DFT results

CuHf4Zn (space group P4/mmm); MACE-MPA-0 (machine-learned potential); cell volume V: 115.6 Å³; number of formula units Z: 1
Ba2Br6CsTl (space group R3); WC; cell volume V (hexagonal axes): 1309 Å³; number of atoms in the cell: 30
perovskite O3RuY; r2SCAN meta-GGA; volume of the conventional unit cell (Z = 4): 228.5 Å³
W2Te3Se (space group Cm); r2SCAN+rVV10; unit cell volume: 588.1 Å³; number of formula units Z: 4
Tl3Ag5Se4 (space group Pm); DFT (PBE); unit cell volume (12 atoms): 310.1 Å³
CMoNNb (space group R3m); DFT (PBE); unit cell volume (hexagonal axes): 130.0 Å³; number of atoms in the cell: 12; volume per atom: 10.84 Å³
ordered In0.375Ga0.125Al0.5N (space group P1); DFT (PBE); cell volume (16 atoms): 202.5 Å³
MoNi6Si6 (space group P6/mmm); optB86b-vdW; unit cell volume: 153.3 Å³; number of formula units Z: 1
Al4CaLa (space group F-43m); mBEEF; cell volume V: 521.1 Å³; number of formula units Z: 4; volume per atom: 21.71 Å³
SiTa2 (space group I4/mcm); r2SCAN+rVV10; unit cell volume: 190.8 Å³; number of formula units Z: 4; volume per atom: 15.90 Å³
ordered In0.8Ga0.2As0.4Sb0.6 (space group Cm); DFT (PBEsol); cell volume V (20 atoms): 617.5 Å³; volume per atom: 30.87 Å³
rocksalt ClTl; PET-OMAD-S (machine-learned potential); conventional cell volume: 253.7 Å³; number of formula units Z: 4
Al4C2Sn (space group R3m); vdW-DF-cx; cell volume V (hexagonal axes): 329.4 Å³; number of formula units Z: 3
BeHg2MgS6Zn2 (space group Cm); SevenNet-0 (machine-learned potential); cell volume: 521.0 Å³; number of formula units Z: 2
rocksalt GaP (space group Fm-3m); revPBE; unit cell volume (Z = 4): 140.0 Å³
Ag4Cu4Rh (space group I4/mmm); DFT (PBEsol); volume of the conventional unit cell (18 atoms): 252.1 Å³; volume per atom: 14.01 Å³
CuPd4Si3Sr2 (space group P-4m2); r2SCAN meta-GGA; unit cell volume: 184.9 Å³; number of atoms in the cell: 10; volume per atom: 18.49 Å³
SC16 AsGa; GAM; volume of the conventional unit cell (Z = 8): 373.0 Å³
Rb2Te7 (space group P4/m); r2SCAN+rVV10; unit cell volume: 764.5 Å³; number of atoms in the cell: 18; volume per atom: 42.47 Å³
HgNi (space group Pm-3m); WC; conventional cell volume: 29.13 Å³; number of atoms in the cell: 2
ZrCu2In (space group Fm-3m); TPSS; volume of the unit cell (16 atoms): 259.6 Å³
CrNa2NpO6 (space group P21/c); r2SCAN+U; conventional cell volume (20 atoms): 235.4 Å³; volume per atom: 11.77 Å³
NbPtSe3Te (space group Cm); r2SCAN+D3(BJ); cell volume: 280.4 Å³; number of formula units Z: 2
Cl18Nb6RbY (space group R3); r2SCAN+rVV10; cell volume V (hexagonal axes, 78 atoms): 1892 Å³
scheelite-type CaO4Se; optB86b-vdW; unit-cell volume: 299.0 Å³; number of atoms in the cell: 24
BrSY (space group Pmmn); r2SCAN+rVV10; volume of the unit cell: 174.4 Å³; number of atoms in the cell: 6
NiSbSm (space group P63/mmc); r2SCAN meta-GGA; cell volume: 132.1 Å³; number of atoms in the cell: 6
AlAs7B6 (space group R3); SCAN; unit cell volume (hexagonal axes, 42 atoms): 621.5 Å³; volume per atom: 14.80 Å³
orthorhombic ClNaO4 (space group Cmcm); r2SCAN+rVV10; cell volume (Z = 4): 305.8 Å³
AgMnO6Se2 (space group P-1); r2SCAN meta-GGA; cell volume: 132.9 Å³; number of formula units Z: 1
β-O3Sb2; MACE-MPA-0 (machine-learned potential); cell volume: 376.7 Å³; number of formula units Z: 4
Cl10NiY6 (space group P-1); r2SCAN+rVV10; cell volume V: 453.7 Å³; number of formula units Z: 1